Simulation summary

compound & symmetry & case & measured & functional & remark & result \\
\hline
Sc₃Au₃Sb₄ & I4̄3d & - & - & r²SCAN shifted to the HSE06 gap & - & refractive index n (λ → ∞) 5.05; ε_∞ 25.5; optical constant n at 589 nm 5.60; photon energy hν at the 1 per micron onset of direct absorption 1.14 eV; theoretical absorption onset energy minus bandgap 0.32 eV; photon energy hν at the 10 per micron onset of direct absorption 1.36 eV \\
ordered ZnSe₀.₅S₀.₅ (011̄8) & R3m & terminated by Zn₂SeS over Zn₂SeS, from the bulk band edges & - & r²SCAN & - & surface electron affinity (EA) 3.92 eV \\
Cs3Tl2PuO6 & C2/m & - & - & r²SCAN+U & - & mean Bader basin volume V_Bader of Cs 33.3 Å³; mean Bader basin volume V_Bader of Tl 30.1 Å³; mean Bader basin volume V_Bader of Pu 13.3 Å³; mean Bader basin volume V_Bader of O 15.5 Å³ \\
BiTeO₄ & Cc & conduction electrons & - & r²SCAN + SOC & - & highest power factor normalised by the relaxation time at 300 K 12 ×10¹⁰ W/(m K² s); highest power factor normalised by the relaxation time at 600 K 24 ×10¹⁰ W/(m K² s); highest power factor normalised by the relaxation time at 900 K 30 ×10¹⁰ W/(m K² s) \\
Zr₂Se & P4/nmm & - & - & r²SCAN & - & N(E_F) 0.48 per eV per atom \\
antifluorite dimagnesium stannide & Fm3̄m & valence-band holes & - & r²SCAN + SOC & The undoped crystal's own electrons and holes change the coefficient by 10 μV/K or more up to 10¹⁹ per cm³ at 300 K, up to 10²⁰ at 600 K and up to 10²⁰ at 900 K, and the second set's often at heavier doping and lower temperature too. Those values, of which some even have their sign reversed, hang on the gap, and on giving electrons and holes the same relaxation time. r2SCAN usually makes a gap too narrow. HSE06 gives these bands a gap of 0.03 eV & highest power factor normalised by the relaxation time at 300 K 7.0 ×10¹⁰ W/(m K² s); highest power factor normalised by the relaxation time at 600 K 25 ×10¹⁰ W/(m K² s); highest power factor normalised by the relaxation time at 900 K 53 ×10¹⁰ W/(m K² s) \\
niobium oxide trifluoride & Cmcm & self-trapped hole (STH) & - & r²SCAN+rVV10 & - & trapping energy 0.98 eV; energy level above the valence band maximum 3.43 eV; strain energy of the distorted lattice 2.45 eV; barrier height for site-to-site hopping 0.24 eV \\
C₂₀H₁₄CdO₁₀ & P1̄ & - & - & r²SCAN+rVV10 & - & E_above_hull 195 meV/atom; atomization energy per atom 5.29 eV/atom; theoretical density 2.04 g/cc \\
TiNb5Mo6 & Immm & - & - & r²SCAN & - & ε_2^inter(3 eV) 21; ε_2^inter(5 eV) 20 \\
SrTiSiO₅ & C2/c & Ti-site Nb & - & r²SCAN with HSE06 band edges & further charges may be stable & no-phonon line energy for hole trapping by the defect in charge state 0 3.59 eV; lattice relaxation energy for hole capture by the 0 charge state 0.92 eV; average phonon energy ⟨ħω⟩ for hole trapping at a defect of charge 0 93 meV; HR factor S, lower limit (h⁺ capture, charge state 0) 10.0; emission peak energy for radiative hole capture in charge state 0 2.67 eV \\
Sr₄Pd₃Ge & Pmm2 & - & - & r²SCAN & - & theoretical density 5.43 g/cc; formation energy ΔE_cp relative to the most competing phases 43 meV/atom; atomization energy per atom 3.54 eV/atom; N(E_F) 0.47 per eV per atom \\
Y₂ZnO₄ (311) & C2/m & terminated by 2 Y over ZnO₄ & - & r²SCAN & - & theoretical surface electronic gap 3.42 eV \\
barium silicide & P4₃32 & ε_biax = +1.2% in the (001) plane & unstrained BaSi2 (Pnma): band gap 1.3 eV & GGA-PBEsol & - & theoretical band gap E_g 0.00 eV \\
SrCaFe₂As₂F₂ & P4mm & - & - & HSE & - & theoretical direct gap E_g^dir 1.18 eV \\
Ag₂Ga₂TeS₃ & C2 & - & - & Boltzmann equation in r²SCAN & - & off-diagonal share of the lattice thermal conductivity at 300 K from r2SCAN Boltzmann transport 19.17 %; max/min LTC anisotropy at 300 K (DFT-r2SCAN + BTE) 1.25; minimum over directions of the lattice thermal conductivity κ_l at 300 K from r2SCAN Boltzmann transport 0.56 W m-1 K-1; mean relative spectral width of the phonon modes at 300 K from Boltzmann transport theory at the r²SCAN level 4.39 %; orientation-averaged phonon thermal conductivity at 300 K from r²SCAN Boltzmann transport calculations 0.63 W m-1 K-1 \\
Y₃Cu₂In₃ (101̄0) & P6̄2m & 19.4 Å thick & - & HSE & - & theoretical band gap E_g 0.00 eV \\
LiNbO3-type zinc metagermanate & R3c & O-site Cl & - & HSE & - & (0/+1) charge transition level above the VBM 3.67 eV; (0/+1) charge transition level below the CBM 0.01 eV \\
CuAgCdSnS2Te2 & C2 & - & - & mTASK & - & m_h* (harmonic average over directions) 0.290 m₀ \\
La₂CoIrO₆ & P2₁/c & - & - & r²SCAN+U & - & average Bader charge of La 2.16 e; average Bader charge of Co 1.41 e; average Bader charge of Ir 1.67 e; average Bader charge of O -1.23 e \\
Hf₃Al₂ & P4₂/mnm & - & - & r²SCAN & - & unscreened free-electron (Drude) plasma energy 2.64 eV; lowest unscreened intraband plasma energy over electric-field directions 2.21 eV; energy of the lowest plasmon mode 17.07 eV; negative of the ratio of the real to the imaginary part of the permittivity at 633 nm 0.03; solar absorptance of an opaque sample 44 %; T_lum (film thickness 10 nm) 34 % \\
K₂Zn₆O₇ & P4₂/mnm & - & - & r²SCAN + SOC & - & r2SCAN+SOC band gap 1.40 eV \\
ZnCdGa₂O₅ & R3m & periodic 1/1 multilayer & - & r²SCAN & - & m_h* (harmonic average over directions) 1.071 m₀ \\
PbFeP₂O₇ & P2₁/c & calculated at 300 K & - & r²SCAN+U & - & lattice thermal conductivity (κ_l) along [100] 1.1 W m-1 K-1; κ_L,b 1.4 W m-1 K-1; lattice thermal conductivity along [001] 0.98 W m-1 K-1 \\
MgCuSn₂As₄ & I4̄ & - & - & r²SCAN+rVV10 & - & unscreened free-electron (Drude) plasma energy 3.10 eV; lowest unscreened intraband plasma energy over electric-field directions 2.99 eV; energy of the lowest plasmon mode 15.34 eV; solar absorptance of an opaque sample 65 %; T_lum (film thickness 10 nm) 45 %; hyperbolic bandwidth 0.00 eV \\